formula; space group; case; method; remark; magnetic moment per atom [Bohr magnetons per atom]; expt.
Cu2Sb-type MnAlGe; P4/nmm; -0.5% uniaxial strain along [100]; DFT-PBEsol; -; 0.59; unstrained MnAlGe (Cu2Sb type, P4/nmm): saturation moment per atom = 0.567 μB (spontaneous moment)
Sc5MgIn3; P63/mcm; -; DFT-r2SCAN; the magnetic order is undecided; 0.00; -
Mg14ZnFeO16; Pmmm; -; r2SCAN+U; -; 0.00; -
Cu2InF8; C2/m; -; DFT-r2SCAN; -; 0.00; -
Sr4NiFe3O12; Im-3m; -; r2SCAN+U; -; 0.61; -
beta-InSe; P6_3/mmc; -; HSE06+D3; -; 0.00; -
ZnBeSe2; Pmc2_1; -; HSEsol; -; 0.00; -
Cu(C2SO4F3)2·4H2O; P-1; -; r2SCAN+U+rVV10; -; 0.03; -
LiGeTe2; P-1; -; r2SCAN+rVV10; -; 0.00; -
MnPtCu2; I4/mmm; ε_[110] = +3%, uniaxial; DFT-r2SCAN; -; 1.09; -
rutile MoO2; -; -; DFT-HSE06; doubtful: the cells may differ in a second way, such as a distortion that only some of them made, so their differences needn't come from the stated change; 0.67; -
V2CrCoIr2Al2; P-4m2; -; DFT-r2SCAN; -; 0.12; -
Al5Si3; Pmma; -; DFT-r2SCAN; -; 0.00; -
PbHgPaBr6; P-31c; -; r2SCAN+rVV10; -; 0.11; -
Sc2TiInO; P4/mmm; -; TM; -; 0.12; -
NiPtAuZn; P4/mmm; 2 + 2 superlattice; DFT-PBEsol; -; 0.10; -
CaMgSi; Pnma; -; DFT-r2SCAN; -; 0.00; -
Bi2SiO5; Cmc2_1; -; DFT-r2SCAN; -; 0.00; -
Ba3FeRu2O9; P6_3mc; -; r2SCAN+U; -; 0.00; -
Fe4Pd5; I4/mmm; -; DFT-PBEsol; -; 1.45; -
Gd2BiO2; I4/mmm; -0.5% uniaxial strain along [001]; DFT-HSE06; -; 2.80; -
YSc2Sb; Cmcm; -; r2SCAN+rVV10; -; 0.00; -
ScTiInAl; I4/mmm; same cell size and shape as ZrScInAl; WC; -; 0.36; -
NiSi15(CN2)8N16; P1; -; DFT-r2SCAN; the magnetic order is undecided; 0.00; -